compound & symmetry & method & reflectance at a wavelength of 450 nm [%] & reflectance at a wavelength of 550 nm [%] & reflectance at a wavelength of 633 nm [%] & reflectance at a wavelength of 650 nm [%] \\
\hline
Ca3Pd4Bi2As2 & No. 164 & DFT-r2SCAN & 43 & 56 & 54 & 53 \\
BaIn & No. 65 & DFT-r2SCAN & 51 & 55 & 57 & 57 \\
Ba2CoPdN & P4/mmm & DFT-r2SCAN & 46 & 45 & 47 & 47 \\
Li5Au6Sn & Immm & DFT-r2SCAN & 73 & 75 & 76 & 76 \\
ScIrSn2 & Cmcm & DFT-r2SCAN & 49 & 53 & 56 & 57 \\
LaScZn17 & No. 160 & DFT-r2SCAN & 68 & 65 & 61 & 61 \\
Ca2PdAg6 & No. 12 & DFT-r2SCAN & 56 & 73 & 79 & 79 \\
Mg5InSn6 & No. 71 & DFT-r2SCAN & 77 & 77 & 81 & 81 \\
BaPt2Ge & No. 62 & DFT-r2SCAN & 46 & 53 & 57 & 56 \\
Ba2MgZn2 & No. 15 & DFT-r2SCAN & 49 & 59 & 67 & 68 \\
MnPt2Zn & No. 123 & DFT-r2SCAN & 51 & 54 & 59 & 59 \\
VMnRu2 & No. 225 & DFT-r2SCAN & 66 & 64 & 61 & 60 \\
HoRh2Si2 & No. 139 & DFT-r2SCAN & 42 & 55 & 57 & 58 \\
HfCuGa & No. 187 & DFT-r2SCAN & 43 & 48 & 54 & 55 \\
Sc3Mg3Pd2Au & No. 189 & DFT-r2SCAN & 52 & 58 & 67 & 68 \\
La2MgAlN & P4/mmm & DFT-r2SCAN & 49 & 51 & 51 & 50 \\
Mg6Pd2Pt & No. 164 & DFT-r2SCAN & 61 & 66 & 69 & 69 \\
Zr2Pd3Zn & No. 99 & DFT-r2SCAN & 42 & 48 & 46 & 46 \\
Ti2FeCo3 & No. 164 & DFT-r2SCAN & 52 & 52 & 54 & 54 \\
Rb3Tl3As2 & No. 63 & r2SCAN+rVV10 & 40 & 34 & 35 & 35 \\
TiPtAuZn & F-43m & DFT-r2SCAN & 36 & 47 & 47 & 48 \\
Mg2NiIn3 & No. 63 & DFT-r2SCAN & 70 & 66 & 65 & 64 \\
LaCu4P3 & P4/mmm & DFT-r2SCAN & 35 & 34 & 50 & 51 \\
LiRuAs & No. 129 & DFT-r2SCAN & 50 & 51 & 46 & 45 \\